Q: What does r2SCAN meta-GGA give for La3Ni2Ir7 in R-3m?
A: The energy above the hull (EAH) is 4 meV per atom, the cohesive energy Ec is 6.53 eV atom⁻¹, the DOS at the Fermi level is 0.91 per eV per atom, the Sommerfeld constant without mass enhancement is 25.7 mJ/(mol K²), the crystallographic density Dx is 14.71 g/cc and the energy of formation including the spin-orbit interaction is -0.618 eV atom⁻¹.

Q: What does r2SCAN meta-GGA give for YZrRuIr in P4mm?
A: The energy above the hull (EAH) is 41 meV per atom, the cohesive energy Ec is 6.56 eV atom⁻¹, the DOS at the Fermi level is 0.27 per eV per atom, the Sommerfeld constant without mass enhancement is 2.52 mJ/(mol K²), the crystallographic density Dx is 10.51 g/cc and the energy of formation including the spin-orbit interaction is -0.740 eV atom⁻¹.

Q: What does r2SCAN meta-GGA give for Ni2PdAs in Cmcm?
A: The energy above the hull (EAH) is 23 meV per atom, the cohesive energy Ec is 4.31 eV atom⁻¹, the DOS at the Fermi level is 0.47 per eV per atom, the Sommerfeld constant without mass enhancement is 4.40 mJ/(mol K²) and the crystallographic density Dx is 9.61 g/cc.

Q: What does r2SCAN meta-GGA give for In2VTi3 in P-3m1, trigonal?
A: The energy above the hull (EAH) is 48 meV per atom, the cohesive energy Ec is 4.09 eV atom⁻¹, the DOS at the Fermi level is 0.68 per eV per atom, the Sommerfeld constant without mass enhancement is 9.66 mJ/(mol K²) and the crystallographic density Dx is 6.53 g/cc.

Task: estimate the r2SCAN meta-GGA result for RhRu2 in Cm, monoclinic.
Answer: energy above the hull (EAH) 20 meV per atom, cohesive energy Ec 6.00 eV atom⁻¹, DOS at the Fermi level 0.85 per eV per atom, Sommerfeld constant without mass enhancement 6.00 mJ/(mol K²) and crystallographic density Dx 12.46 g/cc

Q: What does r2SCAN meta-GGA give for ZrGe (zirconium monogermanide) in Cmcm, orthorhombic?
A: The energy above the hull (EAH) is 12 meV per atom, the cohesive energy Ec is 5.65 eV atom⁻¹, the DOS at the Fermi level is 0.29 per eV per atom, the Sommerfeld constant without mass enhancement is 1.38 mJ/(mol K²) and the crystallographic density Dx is 7.25 g/cc.

Task: estimate the r2SCAN meta-GGA result for CsCl-type AgLi in Pm-3m, cubic.
Answer: energy above the hull (EAH) 11 meV per atom, cohesive energy Ec 2.38 eV atom⁻¹, DOS at the Fermi level 0.28 per eV per atom, Sommerfeld constant without mass enhancement 1.30 mJ/(mol K²) and crystallographic density Dx 6.14 g/cc
Experiment gives AgLi (Pm-3m) a density of 5.99 g/cm³ (CsCl type).

Task: estimate the r2SCAN meta-GGA result for Ru2FeV in P4/mmm, tetragonal.
Answer: energy above the hull (EAH) 0.0 meV per atom, cohesive energy Ec 5.70 eV atom⁻¹, DOS at the Fermi level 0.47 per eV per atom, Sommerfeld constant without mass enhancement 4.44 mJ/(mol K²) and crystallographic density Dx 9.67 g/cc